First-principles data

With r2SCAN meta-GGA, we obtain for tetragonal Ba3CaH2S3 in P4/mmm a unit cell volume of 238.9 Å³ and a number of atoms in the cell of 9. With r2SCAN+rVV10, we obtain for TlFeTe2 in Fdd2 a unit cell volume of 2960 Å³ and a number of formula units Z of 24. Calculations on monoclinic NbAg4 in C2/m with PET-OMat-S (machine-learned potential) yield a unit cell volume (Z = 2) of 178.0 Å³. Calculations on rhombohedral Sb8Te9 in R-3m with PET-MAD-S 1.6+D3(BJ) (machine-learned potential) yield a unit cell volume (hexagonal axes) of 1652 Å³, a number of atoms in the cell of 51 and a volume per atom of 32.40 Å³. With DFT (PBE), we obtain for rock-salt RbCl a unit cell volume (Z = 4) of 299.3 Å³. Calculations on monoclinic Dy2Mn3Sb3O14 in C2/m with r2SCAN+U yield a volume of the conventional unit cell of 530.6 Å³ and a number of atoms in the cell of 44. With DFT-LDA, we obtain for tetragonal In2TeSe in P4/mmm a unit cell volume of 100.1 Å³, a number of formula units Z of 1 and a volume per atom of 25.02 Å³. Calculations on hexagonal TiAuAl in P-62m with r2SCAN meta-GGA yield a unit cell volume of 148.8 Å³ and a number of atoms in the cell of 9. Calculations on monoclinic CoNiAl2 in P2_1 with DFT (PBEsol) yield a volume of the unit cell of 95.03 Å³ and a number of atoms in the cell of 8. Calculations on orthorhombic SnGeO4 in Cmmm with DFT (PBEsol) yield a volume of the conventional unit cell of 129.5 Å³, a number of atoms in the cell of 12 and a volume per atom of 10.79 Å³. With r2SCAN+U, we obtain for orthorhombic Ni3O4 in Cmmm a cell volume (14 atoms) of 138.7 Å³. Calculations on tetragonal Na2HgO2 in I4/mmm with r2SCAN+rVV10 yield a cell volume of 149.5 Å³ and a number of formula units Z of 2. Calculations on tetragonal YCuNiB2C in I-4m2 with DFT-LDA yield a unit cell volume (Z = 2) of 127.5 Å³. Calculations on monoclinic Na3Bi2 in C2/c with DFT (PBEsol) yield a unit cell volume of 596.5 Å³ and a number of atoms in the cell of 20. Calculations on tetragonal CsFe2As2 in I4/mmm with r2SCAN meta-GGA yield a cell volume V of 243.2 Å³ and a number of formula units Z of 2. Calculations on tetragonal SmTi2AlN in P4/mmm with SevenNet-0 (machine-learned potential) yield a volume of the conventional unit cell of 86.89 Å³, a number of atoms in the cell of 5 and a volume per atom of 17.38 Å³. Calculations on hexagonal Y3AlN2 in P6_3/mmc with r2SCAN meta-GGA yield a unit cell volume of 220.9 Å³ and a number of formula units Z of 2. Calculations on orthorhombic Re3SnS4Se4 in Pmm2 with vdW-DF-cx yield a volume of the unit cell (12 atoms) of 246.0 Å³. With r2SCAN meta-GGA, we obtain for orthorhombic CaV2Se4 in Pnma a unit cell volume (Z = 4) of 594.4 Å³. With r2SCAN+D3(BJ), we obtain for orthorhombic CdSn5O6 in Pmm2 a conventional cell volume of 201.5 Å³ and a number of formula units Z of 1. Calculations on TiHf2TaSi4 in Pmmm with r2SCAN meta-GGA yield a unit cell volume (Z = 1) of 129.7 Å³. Calculations on rhombohedral CuVO3 in R3c with r2SCAN meta-GGA yield a cell volume (hexagonal axes, Z = 6) of 297.0 Å³. With r2SCAN meta-GGA, we obtain for alpha-Gd2Mo3O12 a unit cell volume of 935.0 Å³, a number of atoms in the cell of 68 and a volume per atom of 13.75 Å³. With DFT (PBEsol), we obtain for hexagonal Ni3Ge in P6_3/mmc a unit cell volume of 87.69 Å³ and a number of formula units Z of 2. With DFT-LDA, we obtain for SnCSi14 in P-42m a conventional cell volume of 302.3 Å³, a number of atoms in the cell of 16 and a volume per atom of 18.89 Å³. Calculations on MnFe2PtNi12 in R-3m with r2SCAN meta-GGA yield a cell volume V (hexagonal axes, 48 atoms) of 538.9 Å³. Calculations on monoclinic Br in C2/m with r2SCAN+D3(BJ) yield a unit cell volume of 135.0 Å³ and a number of atoms in the cell of 4. With DFT (PBEsol), we obtain for SnCl2 in P21/m a unit cell volume of 169.5 Å³ and a number of formula units Z of 2. With rigid-ion Morse (force field), we obtain for alpha-PbO2-type GeO2 a volume of the unit cell (Z = 4) of 112.2 Å³ and a volume per atom of 9.348 Å³. Calculations on tetragonal K2O in I4_1/amd with r2SCAN meta-GGA yield a volume of the conventional unit cell (Z = 4) of 351.1 Å³ and a volume per atom of 29.26 Å³. Calculations on NiCoPd3Al in P-6m2 with PET-OMat-S (machine-learned potential) yield a volume of the conventional unit cell (6 atoms) of 82.62 Å³. With DFT-LDA, we obtain for rhombohedral Ti2V3Ni in R-3m a volume of the conventional unit cell (hexagonal axes, Z = 3) of 241.4 Å³ and a volume per atom of 13.41 Å³.